Pd6DyNaO8 (Pm-3) by r2SCAN → ratio of bulk modulus to shear modulus 3.47, longitudinal speed of sound 5.49 km s⁻¹, transverse acoustic velocity 2.50 km s⁻¹, vm 2.82 km s⁻¹, Debye characteristic temperature 368 K, glass limit of κ_lat 1.1 W/(m K)
(010)-oriented Ag2LaF6 surface (C2/m), Ag2LaF6-terminated, with Ag2LaF6 beneath by r2SCAN → shift of the outer Ag atoms toward the vacuum, relative to the slab midplane 0.04 Å, shift of the outer La atoms toward the vacuum, relative to the slab midplane -0.23 Å
AlCu4Sr2Si (P-3m1) by r2SCAN → reflectance at 450 nm 43 %, reflectance at 550 nm 60 %, reflectance at 633 nm 63 %, reflectance at 650 nm 63 %
In3PtSc3Ge2 (P-62m) by r2SCAN → average volume per atom 20.1 Å³/atom
MgZr4O9 (C2/m), at 600 K by r2SCAN → frequency at 50% cumulative lattice thermal conductivity 94 cm-1, frequency at 90% cumulative lattice thermal conductivity 219 cm-1
Na2Cu(SeO4)2 (P-1) by r2SCAN+U → formation energy relative to the convex hull 0.0 meV atom⁻¹, ρ 3.54 g/cc
CuZnVO4 (R3) by r2SCAN+U → formation energy -1.79 eV/atom
NpCa2RbBr8 (P2/m) by r2SCAN+rVV10 → hole effective mass at 7 degrees from the crystallographic a direction 7.6 m0, valence-band hole effective mass at an angle of 7° to the reciprocal axis c* 26 m0
GeMoO5 (P-1), treated as non-magnetic by r2SCAN+rVV10 → ρ 5.59 g/cc, crystal binding energy relative to isolated atoms 5.44 eV/atom
IrRuV6 (Amm2) by r2SCAN → 11 component of the elastic stiffness tensor in Voigt notation 378 GPa, 12 component of the elastic stiffness tensor in Voigt notation 150 GPa, 13 component of the elastic stiffness tensor in Voigt notation 209 GPa, 22 component of the elastic stiffness tensor in Voigt notation 443 GPa, 23 component of the elastic stiffness tensor in Voigt notation 148 GPa, 33 component of the elastic stiffness tensor in Voigt notation 390 GPa
RhSrGe2 (Cmcm) by r2SCAN → volume-normalized absorption cross section of a small nanosphere in water (400–700 nm) 26 μm²/μm³, volume-normalized absorption cross section of a small nanosphere in water (700–1350 nm) 6.9 μm²/μm³
GaNaSiO4 (P6_3) by r2SCAN → K0 54 GPa
Ga7BN8 (Cm), self-trapped electron by r2SCAN (remark: no self-trapped carrier was found) → polaron binding energy 0.00 eV
AlAg2GeSe4 (I-4) by r2SCAN+rVV10 → saturation magnetisation μ_0M_s 0.042 T, Fermi-level spin polarization 22 %
NiFe (C2/m) by r2SCAN → μ_Fe 2.97 Bohr magnetons, μ_Ni 0.79 Bohr magnetons [experimental value: Fe0.5Ni0.5 (alloy, Fm-3m): ordered moment = 2.54 μB (single crystal, for Fe, 300 K, disordered, neutron scattering), ordered moment = 0.67 μB (for Ni, neutron diffraction and magnetometry)]
full-Heusler TlNa2Sb by r2SCAN+rVV10 → formation energy -0.41 eV/atom
P21/m ZrSe3(001) on R-3m CdCN2(11-20) by r2SCAN+rVV10 with HSE06 band edges → VBO (film − the substrate) -0.410 eV, CBO (film − the substrate) -3.06 eV
SnCdK2S4 (I-4) by HSE06 → computed minimum direct band gap 2.802 eV
C4H4N6S4Zn (P2_12_12_1) by r2SCAN+rVV10 → ratio of bulk modulus to shear modulus 1.71, longitudinal speed of sound 3.80 km s⁻¹, transverse acoustic velocity 2.18 km s⁻¹, vm 2.42 km s⁻¹, Debye characteristic temperature 306 K, glass limit of κ_lat 0.82 W/(m K)
WPd5Pt6 (Immm) by r2SCAN → formation energy -0.17 eV/atom
Al2Nb2Hf (P4/mbm) by r2SCAN → free-carrier plasma frequency 4.07 eV, Fermi-surface rms average of vF 4.49 ×10⁵ m/s, figure of merit ρ0λ 13.8 ×10⁻¹⁶ Ω m², min. plasma freq. 2.48 eV, largest principal plasma frequency 6.12 eV, ρλ product along the best axis 6.32 ×10⁻¹⁶ Ω m²
anatase (titanium dioxide) by HSE06 → ε∞ 5.32, index of refraction (n) 2.31, refractive index anisotropy (Δn) 0.065, normal-incidence reflectivity from ε∞ 0.156, optical polarizability 4.82 Å³ per formula unit [experimental value: electronic permittivity = 6.25 (anatase, at 600 nm), refractive index = 2.56 (anatase, single crystal, at 589 nm, natural mineral), size of the birefringence = 0.07 (anatase, single crystal, at 589 nm)]
PbSe2 (I4/mcm) by r2SCAN+rVV10 → D(EF) 0.012 per eV per atom
Y2BaSe4 (Cmcm) by r2SCAN+rVV10 → hole mass parallel to the c-axis 0.78 m0, hole mass along the a-axis 1.3 m0, effective mass of holes in the b direction 1.5 m0
FeSiB (C2/m), double counting: fixed, kelvin: 600 by r2SCAN+DMFT at 600 K with a fixed double counting → relative DMFT spectral weight of the magnetic ions at the poorer gap edge (taken as 0 for no gap or a gap set by a wide band) 0.00 %
MnTl2I2Br2 (C2/m) by r2SCAN+U+rVV10 → formation energy relative to the convex hull 56 meV atom⁻¹, ρ 5.98 g/cc, formation enthalpy with spin-orbit coupling -0.844 eV/atom
Ni3Sn2 (Pnma), (001) surface, no spin by r2SCAN → surface energy 1.29 J m⁻²
Dy3AgGeS7 (P63), Fe on Dy's site, in the growth that favours it most by r2SCAN with HSE06 band edges → formation energy in the +3 charge state with the Fermi level at the valence band maximum 1.17 eV, formation energy in the +2 charge state with the Fermi level at the valence band maximum 1.16 eV, formation energy in the +1 charge state with the Fermi level at the valence band maximum 1.40 eV, formation energy in the 0 charge state with the Fermi level at the valence band maximum 1.68 eV, formation energy in the -1 charge state with the Fermi level at the valence band maximum 2.65 eV, formation energy in the -2 charge state with the Fermi level at the valence band maximum 5.02 eV
Ga3Zn4La2Si (P-4m2) by r2SCAN → Poisson's ratio 0.29, ρ 6.68 g/cc, inverse volume compressibility 80.2 GPa
C10H18N4O3 (Cmcm) by r2SCAN+rVV10 → hole mass along the a-axis 0.79 m0, effective mass of holes in the b direction 24 m0
K3TeO4Cl (P-43m) by r2SCAN → softest optical mode frequency at q = 0 (negative if unstable) 76.53 cm-1
SnS2 (R-3m), +1% biaxial strain in the (10-10) plane by HSE06+D3(BJ) → computed minimum direct band gap 2.525 eV [experimental value: unstrained SnS2 (CdI2 type, P-3m1): smallest direct gap = 2.88 eV (single crystal, forbidden direct transitions, optical absorption)]